First-principles data

According to r2SCAN meta-GGA, hexagonal Ca₂In₃Mg₆ (P6̄2m, No. 189) has a conventional cell volume of 296.3 Å³ and a number of atoms in the cell of 11. According to r2SCAN meta-GGA, CaNi2Zn2 (I4/mmm) has a conventional cell volume of 161.5 Å³ and a number of formula units Z of 2.